r2SCAN meta-GGA predicts that Fe6Co4AuGa (P4/mmm) has a formation energy of -0.1 eV/atom.
HSE06 hybrid DFT predicts that Mo5PtAl2 (P-4m2) (remark: doubtful: it includes the strain energy of another functional's geometry) has a formation energy of -0.2 eV/atom.
revTPSS gives Al4BP5 (R3m) (remark: doubtful: it includes the strain energy of another functional's geometry) a formation energy of -0.4 eV/atom.
r2SCAN meta-GGA gives Sc3Pd2Zn (P4/mmm) a formation energy of -0.8 eV/atom.
r2SCAN+rVV10 gives Ba2Y9P8 (P-3m1) a formation energy of -1.6 eV/atom.
r2SCAN meta-GGA predicts that KAuP2 (C2/c) has a formation energy of -0.4 eV/atom.
r2SCAN meta-GGA predicts that rock salt ThS has a formation energy of -2.0 eV/atom. When it is measured, the formation enthalpy is -418.7 kJ/mol (face-centred cubic).
r2SCAN+U predicts that HoNbO3 (P2_1) has a formation energy of -3.4 eV/atom.
HSE06 hybrid DFT predicts that MgCrCo2B4 (Pmmm) has a formation energy of 0.0 eV/atom.
r2SCANh predicts that Hg3BeTe4 (P-43m) has a formation energy of -0.3 eV/atom.
r2SCAN+U gives Sr16Cu8O23 (P-1) a formation energy of -2.4 eV/atom.
rSCAN gives Hf2PtS4Se2 (P3m1) (remark: doubtful: it includes the strain energy of another functional's geometry) a formation energy of -1.3 eV/atom.